* Bi2CoLa4 in Cmmm, #65: SevenNet-0 (machine-learned potential) cell volume V 431.5 Å³, number of formula units Z 2
* Cu2MnSiS4 in Pmn2_1, #31: PET-OMat-S (machine-learned potential) unit cell volume (Z = 2) 297.2 Å³
* CeIrAsN in P4/nmm: r2SCAN conventional cell volume (8 atoms) 137.8 Å³
* YGaAlN3 in Cm: PET-OMAD-S (machine-learned potential) cell volume V (24 atoms) 305.5 Å³, volume per atom 12.73 Å³
* PtPr in Pnma, #62: HSE06 unit cell volume (Z = 4) 197.0 Å³
* HfSi2O6 in C222, #21: r2SCAN unit-cell volume (18 atoms) 302.5 Å³
* Pd5Pt3 in R-3m, #166: r2SCAN cell volume (hexagonal axes) 360.5 Å³, number of atoms in the cell 24
* AlGa3N4 in R3m, #160: r2SCAN+rVV10 cell volume (hexagonal axes) 265.8 Å³, number of formula units Z 3
* bcc elemental tantalum: r2SCAN volume of the conventional unit cell (2 atoms) 36.29 Å³, volume per atom 18.14 Å³
* Ga2MgCs4As4 in I222, #23: HSE06+D3 volume of the conventional unit cell 655.8 Å³, number of atoms in the cell 22
* V2TiZr3C6 in P3m1, #156: PET-OMAD-S (machine-learned potential) volume of the conventional unit cell 130.1 Å³, number of formula units Z 1, volume per atom 10.84 Å³
* Pb2Hf3 in P4/mbm, #127: r2SCAN+SOC unit cell volume (10 atoms) 229.5 Å³